formula & space group & case & theory & remark & result & measured \\
\hline
CrAgIO$_6$ & P-31c, No. 163 & - & DFT-r2SCAN & - & 4d-projected local density of states at the Fermi level per eV per silver atom 0.51; 3d-projected local density of states at the Fermi level per eV per chromium atom 0.80; 5p-projected local density of states at the Fermi level per eV per iodine atom 0.026; 2p-projected local density of states at the Fermi level per eV per oxygen atom 0.13 & - \\
Zn$_4$RuTi$_3$ & P4/mmm, No. 123 & - & DFT-HSE06 & - & calculated energy gap 0.0 eV & - \\
Ce$_2$SBr$_2$ & R-3m, No. 166 & - & DFT-HSE06 & - & calculated energy gap 0.0 eV & - \\
PrLa$_2$K$_3$S$_6$ & C2/m, No. 12 & - & r2SCAN+rVV10 & - & E$_f$ -2.2 eV per atom & - \\
Y2FeNiC & P4/mmm & - & DFT-r2SCAN & - & volume-normalised absorption cross-section of a small spherical particle in water over 400–700 nm 18 μm²/μm³; volume-normalised absorption cross-section of a small spherical particle in water over 700–1350 nm 6.7 μm²/μm³ & - \\
SnSiTe$_3$ & P-31m, No. 162 & - & r2SCAN+rVV10 & - & N(E$_F$) including spin-orbit coupling 0.40 per eV per atom & - \\
Fe1.5Ni0.5MnAl & I4/mmm & random alloy & DFT-r2SCAN & - & V/N 13 Å3/atom & - \\
ZrLuGe$_4$ & Amm2, No. 38 & - & DFT-r2SCAN & - & V/N 19 Å3/atom & - \\
Nb$_2$Pd$_3$O$_8$ & P-1, No. 2 & - & DFT-PBEsol & - & elastic-constant Debye temperature T$_D$ 307.7 K & - \\
PtCa$_3$O$_6$ & R-3, No. 148 & T = 600 K & DFT-r2SCAN & metallic, and in good metals electrons carry most of the heat; the lattice part leaves out scattering by electrons, so may be too high & κ$_{lat}$ (a axis) 3.4 W/m·K; κ$_{ph}$ ∥ b 3.4 W/m·K; phonon thermal conductivity parallel to c 3.1 W/m·K & - \\
Cu$_2$KCl$_4$ & Fddd, No. 70 & - & r2SCAN+U+rVV10 & - & calculated energy gap 0.0 eV & - \\
K2Co(CO3)2·4H2O & P21/c & - & DFT-HSE06 & - & maximum absolute site-projected moment within Co spheres 2.65 μ_B & - \\
monoclinic BaBiO3 & C2/m & +2% biaxial strain in the (001) plane, other dimensions held & DFT-r2SCAN & - & calculated E$_g$^dir 1.244 eV & - \\
normal spinel In$_2$MgO$_4$ & - & - & DFT-r2SCAN & - & dimensionless Fröhlich coupling strength for electrons 1.16; electron polaron binding energy E$_p$ 86 meV; m*$_{pol}$ (electron) 0.35 m_0; valence-band Fröhlich constant 4.01; polaronic binding energy of a hole 312 meV; mean longitudinal optical phonon energy 74 meV & - \\
YCoIn & C2/m & - & DFT-r2SCAN & - & second-order elastic constant C$_{46}$ 5.9 GPa & - \\
ZnCu$_2$SiTe$_4$ & I-4, No. 82 & - & DFT-HSE06 & - & calculated energy gap 1.4 eV & ZnCu2SiTe4 (stannite, I-42m): band gap 1.47 eV (300 K, direct) \\